compound & symmetry & system & method & result & lab value \\
\hline
vacancy-ordered double perovskite Cs2TeI6 & - & - & rVV10 & calculated direct band gap 1.30 eV & - \\
scheelite LiYF4 & - & structure relaxed at the r²SCAN level & HSE06 hybrid DFT & calculated direct band gap 10.34 eV & optical gap = 10.7 eV (single crystal, reflection spectra) \\
K2Mo2O7 & C2/m, No. 12 & - & HSE06 hybrid DFT & calculated direct band gap 5.55 eV; calculated fundamental gap including spin–orbit effects 5.50 eV & - \\
BiTeSe & C2/m, No. 12 & - & HSE06 hybrid DFT & calculated direct band gap 0.76 eV; calculated fundamental gap including spin–orbit effects 0.30 eV; calculated direct gap E_g,dir with spin-orbit coupling included 0.35 eV & - \\
NpSn2F8 & C2/m, No. 12 & - & HSE06 hybrid DFT & calculated direct band gap 3.31 eV & - \\
LiCa2FeN2 & P42/mnm, No. 136 & - & HSE06 hybrid DFT & calculated direct band gap 1.96 eV & - \\
Ba4Sc2Hf2O11 & Ima2 & - & HSE06 hybrid DFT & calculated direct band gap 3.36 eV & - \\
Mg3HfO5 & Pc & - & r2SCAN meta-GGA & calculated direct band gap 4.91 eV & - \\
KFeBP2O8(OH) & P21/c, No. 14 & - & HSE06 hybrid DFT & calculated direct band gap 4.19 eV & - \\
NaY2BiO6 & R3, No. 146 & - & HSE06 hybrid DFT & calculated direct band gap 3.56 eV; calculated fundamental gap including spin–orbit effects 3.48 eV; calculated direct gap E_g,dir with spin-orbit coupling included 3.57 eV & - \\
BaSrMgCl6 & P-31c & - & HSE06 hybrid DFT & calculated direct band gap 6.72 eV; calculated fundamental gap including spin–orbit effects 6.71 eV & - \\
Li8PdO6 & R-3 & - & HSE06 hybrid DFT & calculated direct band gap 3.52 eV; calculated fundamental gap including spin–orbit effects 3.52 eV & - \\
CsTlSn2F6 & Amm2, No. 38 & - & r2SCAN+rVV10 & calculated direct band gap 3.09 eV; calculated fundamental gap including spin–orbit effects 2.82 eV & - \\
RbCrSe2 & R3m, No. 160 & - & HSE06 hybrid DFT & calculated direct band gap 2.14 eV & - \\
Ba2CuO3 & Immm, No. 71 & - & HSE06 hybrid DFT & calculated direct band gap 3.08 eV & - \\
Ag2MgGeS4 & I-4, No. 82 & - & HSE06 hybrid DFT & calculated direct band gap 2.43 eV; calculated fundamental gap including spin–orbit effects 2.42 eV & - \\
SrAgTeI & R-3m, No. 166 & - & HSE06 hybrid DFT & calculated direct band gap 2.61 eV; calculated fundamental gap including spin–orbit effects 2.37 eV; calculated direct gap E_g,dir with spin-orbit coupling included 2.37 eV & - \\
BaCaV2O7 & Pnma, No. 62 & - & r2SCAN+U & calculated direct band gap 3.67 eV & - \\
Sr4N2IBr & R-3m, No. 166 & - & HSE06 hybrid DFT & calculated direct band gap 2.88 eV; calculated fundamental gap including spin–orbit effects 2.87 eV; calculated direct gap E_g,dir with spin-orbit coupling included 2.87 eV & - \\
C6H14Cl4N4 & Pnnm, No. 58 & - & HSE06 hybrid DFT & calculated direct band gap 4.98 eV; calculated fundamental gap including spin–orbit effects 4.95 eV & - \\
Na3TlPd10Se12 & Amm2 & - & HSE06 hybrid DFT & calculated direct band gap 1.28 eV; mass density 6.08 g/cm^3 & - \\
SrO & P63/mmc, No. 194 & - & HSE06 hybrid DFT & calculated direct band gap 4.84 eV; calculated fundamental gap including spin–orbit effects 4.69 eV & SrO (NaCl type, Fm-3m): smallest direct gap = 5.79 eV (single crystal, 2 K, direct gap at X point); SrO (rock-salt, Fm-3m): band gap = 5.9 eV \\
wurtzite-derived Mg2SbN3 & - & - & GW (G0W0@r2SCAN) & calculated direct band gap 3.08 eV; QP renormalization factor Z_VBM 0.76; quasiparticle residue at the bottom of the conduction band 0.80; calculated fundamental gap including spin–orbit effects 3.09 eV; calculated direct gap E_g,dir with spin-orbit coupling included 3.09 eV & - \\
szaibelyite (Mg2[B2O4(OH)](OH)) & - & - & HSE06 hybrid DFT & calculated direct band gap 7.49 eV; calculated fundamental gap including spin–orbit effects 7.49 eV & - \\